DFT results

ScFeSi [#62] by DFT (PBE) → net magnetization 0.00 μB per atom
Lu2Cr2O7 [I41/a], double counting: following, kelvin: 300 by PBEsol+DMFT at 300 K, paramagnetic → gap in the paramagnetic DMFT spectral function 0.0 eV, largest long-lived local moment along one axis in paramagnetic DMFT 2.0 Bohr magnetons, largest equal-time local moment along one axis in DMFT 2.35 Bohr magnetons
KZn2F5 [Cmmm] by DFT (r2SCAN) → E_form -2.71 eV per atom
Tl₂CoFeTe₄ [#121] by DFT (r2SCAN) → theoretical density 7.10 g/cm3, energy above the convex hull of competing phases 97 meV atom⁻¹, cohesive energy 2.96 eV per atom
Ba₃Zr₂TiO₉ [#123], uniaxial [110] strain of +1%, laterally clamped by DFT (PBEsol) → calculated VBM–CBM gap 1.82 eV
CaAu3Ge [P4/nmm] by r2SCAN, from the optical spectrum → ħω_p (Drude) 4.75 eV
Mn4Al11 [P-1], +2.4% biaxial strain in the (100) plane by DFT (PBE) → max. atomic spin moment ms 0.931 Bohr magnetons, strain energy per atom 12.83 meV atom⁻¹, mean biaxial stress (tension positive) 5.846 GPa
SrGaSnH [#156], +4.5% uniaxial deformation along [0001] by HSE06@PBE → calculated smallest direct gap 1.099 eV
BaBiO2I [Cmcm] by r2SCAN+rVV10 → theoretical density 6.76 g/cm3, energy above the convex hull of competing phases -82 meV atom⁻¹, cohesive energy 4.45 eV per atom
K₂NiSb₂ [#65] by DFT (r2SCAN) → net magnetization 0.00 μB per atom
TlSbS₂ [#11] by DFT (r2SCAN) → average electron effective mass 0.35 m_0
NaMnF3 [Pnma] by r2SCAN+U → theoretical density 3.55 g/cm3 [experiment: density = 3.492 g/cm³ (X-ray density)]
Mg2Ti2AlB10 [P6/mmm] by DFT (r2SCAN) → V/N 8.9 Å^3/atom
CsMgPo3 [Cmcm] by r2SCAN+rVV10 → net magnetization 0.00 μB per atom
CsIO₃ [#160] by the RPA on formation and cohesion (on PBEsol's orbitals) → formation energy from exact exchange plus RPA correlation (EXX+RPA) -1.02 eV per atom, cohesive energy in the random-phase approximation 2.80 eV per atom [experiment: CsIO3 (cubic, Pm-3m): formation enthalpy = -547 kJ/mol]
NaNCO [#160], +2% isotropic strain within the (112̄0) plane by DFT (r2SCAN) → lattice parameter along the a axis 3.599 Å, c-axis length 15.37 Å, theoretical density 1.914 g/cm3, nearest-neighbor distance averaged over all atoms 1.510 Å, shortest Na–neighbor distance in the first coordination shell 2.439 Å, maximum distance from Na to its first-shell neighbors 2.521 Å [experiment: unstrained NaNCO (F5_1 type, R3m): density = 1.937 g/cm³; unstrained NaNCO (R3m): a = 3.576, c = 15.1 Å]
Sn2SeS [Pmn21] by DFT (r2SCAN) → calculated Kane energy EP of the lowest direct interband transition 2.64 eV, calculated absorption onset relative to the band gap 0.40 eV
LiMoO2 [P-1] by DFT (r2SCAN) → harmonic vibrational heat capacity per unit volume at 298 K calculated with r2SCAN 3.32 MJ/(m³·K)
half-Heusler ScPdSb [#216] by DFT (PBEsol) → min. optical phonon freq. at Γ (imag. as negative) 173.1 cm^-1, isotropic average of the lattice thermal conductivity tensor at 300 K 14.00 W/(m·K), average κL at 300 K (isotopically pure) 14.39 W/(m·K)
LiSrAs [P63/mmc] by r2SCAN+rVV10 → net magnetization 0.00 μB per atom
AgMo₃ [#221] by PET-OMAD-S (machine-learned potential) → longitudinal sound speed in the polycrystalline material 5.623 km/s, polycrystalline transverse sound velocity 2.740 km/s, Debye temperature from elastic wave velocities 368.6 K
CaZnSn₂P₄ [#82] by DFT (r2SCAN) → E_form -0.36 eV per atom
Sb₂Se₃ [#62], two-dimensional structure, 3-layer by MACE-MPA-0+D3(BJ) (machine-learned potential) → cleaving energy 0.50 J/m²
KBeAs [#129] by a calculation of effective masses (r2SCAN on HSE06's structure, without spin-orbit coupling) → hole effective mass in the lightest direction 0.27 m_0, hole effective mass in the heaviest direction 30.16 m_0, energy separation between the highest and second-highest valence bands at the VBM k-point 0.00 eV, smallest vertical gap to the next band up among states near the conduction band edge 0.00 eV, smallest energy separation to the next band among states near the valence band maximum 0.00 eV, average effective mass of the heavier carrier (r2SCAN) 0.40 m_0